DFT results

Q: What does r2SCAN+rVV10 give for orthorhombic chromium sulfide chloride in Pmmn, No. 59?
A: The enthalpy of formation is -1.30 eV/atom.

Task: estimate the optB86b-vdW result for rhombohedral Ta₂W₄Nb in R3̄m, No. 166 (remark: doubtful: it includes the strain energy of another functional's geometry).
Answer: enthalpy of formation -0.07 eV/atom

Task: estimate the revPBE+D3 result for niobium iron antimonide half-Heusler.
Answer: enthalpy of formation -0.40 eV/atom

Q: What does DFT (LDA) give for tetragonal sodium tetrahydroborate in P4₂/nmc, No. 137?
A: The enthalpy of formation is -0.40 eV/atom.
In experiments on NaBH4 (cubic, Fm-3m), the formation enthalpy is -192 kJ/mol.